Computed values

With r2SCAN, we obtain for monoclinic YHf3Zr2N6 (space group C2/m, #12) a reflectance (450 nm) of 63 %, a reflectance (550 nm) of 82 %, a reflectance (633 nm) of 85 % and a reflectance (650 nm) of 86 %.

With r²SCAN+rVV10, we obtain for Y2AlSb (space group Amm2) a reflectance (450 nm) of 42 %, a reflectance (550 nm) of 37 %, a reflectance (633 nm) of 38 % and a reflectance (650 nm) of 38 %.

Calculations on rhombohedral InSn2Bi (space group R3m, #160) with r²SCAN+rVV10 yield a reflectance (450 nm) of 75 %, a reflectance (550 nm) of 77 %, a reflectance (633 nm) of 77 % and a reflectance (650 nm) of 77 %.

Calculations on orthorhombic HfZrSi (space group Ima2, #46) with r2SCAN yield a reflectance (450 nm) of 48 %, a reflectance (550 nm) of 49 %, a reflectance (633 nm) of 51 % and a reflectance (650 nm) of 51 %.

Calculations on tetragonal Zr2MnRh (space group P4/mmm, #123) with r2SCAN yield a reflectance (450 nm) of 45 %, a reflectance (550 nm) of 54 %, a reflectance (633 nm) of 60 % and a reflectance (650 nm) of 60 %.

With r2SCAN, we obtain for tetragonal Ca2Pd4ZnSi3 (space group P-4m2, #115) a reflectance (450 nm) of 57 %, a reflectance (550 nm) of 63 %, a reflectance (633 nm) of 68 % and a reflectance (650 nm) of 68 %.

With r2SCAN, we obtain for tetragonal SrCo2Ga2B (space group P4/mmm, #123) a reflectance (450 nm) of 40 %, a reflectance (550 nm) of 40 %, a reflectance (633 nm) of 38 % and a reflectance (650 nm) of 39 %.

With r2SCAN, we obtain for Fe3Co (space group P4/nmm) a reflectance (450 nm) of 51 %, a reflectance (550 nm) of 52 %, a reflectance (633 nm) of 54 % and a reflectance (650 nm) of 55 %.

Calculations on cubic HfGa7 (space group Fm-3m, #225) with r2SCAN yield a reflectance (450 nm) of 76 %, a reflectance (550 nm) of 76 %, a reflectance (633 nm) of 82 % and a reflectance (650 nm) of 83 %.

Calculations on orthorhombic NiZn2 (space group Cmcm, #63) with r2SCAN yield a reflectance (450 nm) of 44 %, a reflectance (550 nm) of 48 %, a reflectance (633 nm) of 57 % and a reflectance (650 nm) of 58 %.

Calculations on tetragonal CaSc4Cu5 (space group P4/mmm, #123) with r2SCAN yield a reflectance (450 nm) of 31 %, a reflectance (550 nm) of 43 %, a reflectance (633 nm) of 52 % and a reflectance (650 nm) of 52 %.

Calculations on hexagonal DyMgIn (space group P-62m, #189) with r2SCAN yield a reflectance (450 nm) of 55 %, a reflectance (550 nm) of 60 %, a reflectance (633 nm) of 61 % and a reflectance (650 nm) of 62 %.

With r²SCAN+rVV10, we obtain for monoclinic Sc3In2Se6 (space group C2/m, #12) a reflectance (450 nm) of 39 %, a reflectance (550 nm) of 33 %, a reflectance (633 nm) of 31 % and a reflectance (650 nm) of 31 %.

Calculations on tetragonal LaRhSb2 (space group P4/nmm, #129) with r²SCAN+rVV10 yield a reflectance (450 nm) of 46 %, a reflectance (550 nm) of 46 %, a reflectance (633 nm) of 52 % and a reflectance (650 nm) of 52 %.

Calculations on LaNi5P2 (space group Immm) with r2SCAN yield a reflectance (450 nm) of 41 %, a reflectance (550 nm) of 47 %, a reflectance (633 nm) of 51 % and a reflectance (650 nm) of 52 %.

Calculations on cubic Ni6Ga2B (space group Fm-3m, #225) with r2SCAN yield a reflectance (450 nm) of 42 %, a reflectance (550 nm) of 59 %, a reflectance (633 nm) of 64 % and a reflectance (650 nm) of 65 %.

With r2SCAN, we obtain for tetragonal Hf2Zr3Zn (space group P4/mmm, #123) a reflectance (450 nm) of 47 %, a reflectance (550 nm) of 56 %, a reflectance (633 nm) of 60 % and a reflectance (650 nm) of 60 %.

Calculations on Y5SeS4 (space group C2/m) with r2SCAN yield a reflectance (450 nm) of 37 %, a reflectance (550 nm) of 72 %, a reflectance (633 nm) of 82 % and a reflectance (650 nm) of 83 %.

Calculations on trigonal MoAlGe (space group P3212, #153) with r2SCAN yield a reflectance (450 nm) of 47 %, a reflectance (550 nm) of 45 %, a reflectance (633 nm) of 45 % and a reflectance (650 nm) of 45 %.

With r2SCAN, we obtain for cubic MnPt6Cu (space group Fm-3m, #225) a reflectance (450 nm) of 67 %, a reflectance (550 nm) of 65 %, a reflectance (633 nm) of 65 % and a reflectance (650 nm) of 66 %.

Calculations on orthorhombic La3YAl2 (space group Pmc21, #26) with r2SCAN yield a reflectance (450 nm) of 59 %, a reflectance (550 nm) of 59 %, a reflectance (633 nm) of 61 % and a reflectance (650 nm) of 61 %.

With r2SCAN, we obtain for orthorhombic Sr2Cu3Si (space group Pmm2, #25) a reflectance (450 nm) of 52 %, a reflectance (550 nm) of 58 %, a reflectance (633 nm) of 57 % and a reflectance (650 nm) of 57 %.

Calculations on tetragonal MgCo4Zn8 (space group I4/mmm, #139) with r2SCAN yield a reflectance (450 nm) of 52 %, a reflectance (550 nm) of 52 %, a reflectance (633 nm) of 55 % and a reflectance (650 nm) of 56 %.

Calculations on monoclinic SrAg3Au9 (space group C2/m, #12) with r2SCAN yield a reflectance (450 nm) of 48 %, a reflectance (550 nm) of 69 %, a reflectance (633 nm) of 75 % and a reflectance (650 nm) of 76 %.